First-principles data

formula; space group; system; functional; remark; result; measured
Ca2LaCo4Ga2; C2/m, No. 12; -; r2SCAN; -; "energy above hull 139 meV/atom; cohesive energy 3.79 eV/atom; states at Fermi level 0.51 per eV per atom; unenhanced Sommerfeld coefficient 10.89 mJ/(mol K²); density 5.68 g/cm³"; -
Rh2(SO4)3; R-3, No. 148; -; r2SCAN; -; "isochoric heat capacity (50 K) 39 J/(mol K); isochoric heat capacity (100 K) 104 J/(mol K); isochoric heat capacity (200 K) 201 J/(mol K); isochoric heat capacity (298 K) 265 J/(mol K); isochoric heat capacity (600 K) 360 J/(mol K); isochoric heat capacity (1000 K) 398 J/(mol K)"; -
Zr3Rh2PdZnIn2; Amm2; -; r2SCAN; -; "energy above hull 9 meV/atom; cohesive energy 4.97 eV/atom; states at Fermi level 0.65 per eV per atom; unenhanced Sommerfeld coefficient 13.86 mJ/(mol K²); density 8.85 g/cm³"; -
L10 VRh; -; under 12 GPa; PBEsol+DMFT; -; electronic heat capacity coefficient γ 6.732 mJ/(mol K²); -
Ca2NiNbO6; P21/m; -; r2SCAN; -; "energy above hull 42 meV/atom; cohesive energy 5.89 eV/atom; states at Fermi level 0.14 per eV per atom; unenhanced Sommerfeld coefficient 3.3 mJ/(mol K²); density 4.80 g/cm³"; -
LiGdP4O12; C2/c, No. 15; -; r2SCAN; -; "isochoric heat capacity (50 K) 43 J/(mol K); isochoric heat capacity (100 K) 110 J/(mol K); isochoric heat capacity (200 K) 214 J/(mol K); isochoric heat capacity (298 K) 281 J/(mol K); isochoric heat capacity (600 K) 380 J/(mol K); isochoric heat capacity (1000 K) 419 J/(mol K)"; -
CuPt-ordered In2AsP; R3m; -; r2SCAN+rVV10; -; "vibrational entropy (50 K) 21.6 J/(mol K); vibrational entropy (100 K) 53.2 J/(mol K); vibrational entropy (200 K) 104.4 J/(mol K); vibrational entropy (298 K) 140.0 J/(mol K); vibrational entropy (600 K) 207.2 J/(mol K); vibrational entropy (1000 K) 257.6 J/(mol K)"; -
fcc Rh; -; spin-orbit: if heavy; r2SCAN with the coupling to phonons; -; Sommerfeld coefficient γ in r2SCAN, with any correction for spin-orbit coupling 4.07 mJ/(mol K²); Sommerfeld coefficient 4.7 mJ/(mol K²) (fcc)
ZrTiAs; I4/mmm; at 15 GPa; PBEsol+DMFT; -; electronic heat capacity coefficient γ 4.095 mJ/(mol K²); -
Mg4Pd2In; P63/mmc, No. 194; -; r2SCAN; -; "energy above hull 93 meV/atom; cohesive energy 2.89 eV/atom; states at Fermi level 0.32 per eV per atom; unenhanced Sommerfeld coefficient 5.25 mJ/(mol K²); density 5.34 g/cm³"; -
CaMg3O4; Cmmm; -; r2SCAN; -; "vibrational entropy (50 K) 1.6 J/(mol K); vibrational entropy (100 K) 16.8 J/(mol K); vibrational entropy (200 K) 72.8 J/(mol K); vibrational entropy (298 K) 128.0 J/(mol K); vibrational entropy (600 K) 249.6 J/(mol K); vibrational entropy (1000 K) 347.2 J/(mol K)"; -
amorphous NiCoSi alloy (atomic ratio Ni:Co:Si = 56:29:15); -; -; r2SCAN; "a learned potential made the glass; some cells are partly ordered"; "vibrational entropy at 300 K 3.45 k_B per atom; zero-point energy 39.4 meV/atom"; -
rock salt VC; Fm-3m, No. 225; -; PBEsol+DMFT at 600 K with a fixed double counting, paramagnetic; -; "paramagnet's gap by DMFT 0.0 eV; mass enhancement by DMFT 1.20; electronic heat capacity coefficient γ by DMFT, per formula unit 3.1 mJ/(mol K²); largest instantaneous local moment along one axis by DMFT 1.73 μB; paramagnet's largest lasting local moment along one axis by DMFT 0.10 μB"; band gap 0 eV (NaCl type, a metal, no gap), Sommerfeld coefficient 3.14 mJ/(mol K²) (nearly stoichiometric composition)
Zn2GaAl2; I4/mmm; -; a learned potential, harmonic, on a structure that the potential relaxed and DFT didn't; -; "ratio of the lowest phonon gap's upper edge to its lower (1 if there is no gap) by a learned potential 1; zero-point energy by a learned potential 26.1 meV per atom; vibrational entropy at 298 K by a learned potential 190.5 J/(mol K)"; -
Ag3Sn co-doped with Cu (4 of 18 Ag sites) and Sb (1 of 6 Sn sites); -; -; r2SCAN; it fails the test of stability; "volume change on forming from the elements -5.95 %; heat of formation 0.0371 eV/atom; energy above competing phases 0.058 eV/atom"; -
NbRhAl; P63/mmc, No. 194; -; r2SCAN; -; "energy above hull 91 meV/atom; cohesive energy 5.85 eV/atom; states at Fermi level 0.42 per eV per atom; unenhanced Sommerfeld coefficient 3.00 mJ/(mol K²); density 8.12 g/cm³"; -